According to DFT (PBEsol), W3Ge2 [I4/mmm] has a density of 15.21 g/cm³, an energy above competing phases of 47 meV/atom and a states at Fermi level of 0.38 per eV per atom.
According to DFT (PBEsol), orthorhombic Sr₃Cu₂Sn₂ [Immm, #71] has a density of 5.164 g/cm³, a mean distance to the nearest neighbour of 2.857 Å, a lattice constant a of 4.457 Å, a lattice constant b of 4.795 Å, a lattice constant c of 18.88 Å and a mean distance from the Cu site to its 3 nearest neighbours of 2.526 Å.